First-principles data

Q: What does r2SCANh give for cubic BaPdSe in P2₁3?
A: The formation energy is -1.38 eV per atom.

Q: What does AM05 give for rhombohedral Ru₂Co₃Si₁₀ in R-3m?
A: The formation energy is -0.48 eV per atom.

Q: What does r²SCAN give for tetragonal Ba₃CrO₅ in I4/mcm?
A: The formation energy is -2.79 eV per atom.

Task: estimate the r²SCAN result for tetragonal Nd₂NiPdO₅ in P4₁.
Answer: formation energy -2.42 eV per atom

Task: estimate the r²SCAN result for orthorhombic Ca₃Mg₃Ga₈ in Immm.
Answer: formation energy -0.43 eV per atom

Task: estimate the LDA result for triclinic NaHg₂GaS₄ in P1 (remark: doubtful: it includes the strain energy of another functional's geometry).
Answer: formation energy -0.62 eV per atom

Q: What does PET-OMAD-S (machine-learned potential) give for rhombohedral CaSnSe₂ in R-3m?
A: The formation energy is -1.20 eV per atom.

Task: estimate the r2SCAN+rVV10 result for a configurationally random alloy of InₓGa₁₋ₓSe (x = 0.75) in P6₃/mmc.
Answer: formation energy -0.65 eV per atom